DFT results

| crystal | symmetry | system | method | remark | result |
|---|---|---|---|---|---|
| PbLu₁₅W₇TcO₄₈ | P1 | - | r²SCANh | - | mean atomic volume 11.9 Å^3/atom |
| ordered Hg₀.₅Cd₀.₅I₂ | I4̄ | - | r2SCAN | - | D_calc 5.23 g/cc; energy relative to the most stable decomposition products 4 meV per atom; E_coh per atom 1.63 eV per atom |
| MgLaPt2Al2 | P-3m1 | - | rev-vdW-DF2 | - | DOS near EF (about ±0.2 eV) 0.592 states/eV per atom |
| Y₃GaO₆ | Cmc2₁ | external pressure of 12 GPa | PBEsol | without LO-TO splitting | top zone-centre optical mode 699 1/cm |
| Cs₂SnTe₃ | C2/m | - | r²SCAN+rVV10 | - | total magnetic moment per atom 0.00 Bohr magnetons per atom |
| CsSrBiBr6 | P312 | neutral Bi-on-Br antisite, 27-atom cell, from the pure elements | r2SCAN | - | formation enthalpy 3.62 eV |
| NbFe₄Au | F4̄3m | - | r2SCAN | - | logarithmic volume derivative of the magnetic moment 1.09; bulk modulus 158 GPa |
| ordered Zr₄.₅Ti₀.₅In | P4/mmm | - | r2SCAN | - | Im ε_inter at ħω = 0.5 eV 89; Im ε_inter at ħω = 0.75 eV 72; Im ε_inter at ħω = 1 eV 52; Im ε_inter at ħω = 1.25 eV 44; Im ε_inter at ħω = 1.5 eV 31; Im ε_inter at ħω = 2 eV 22 |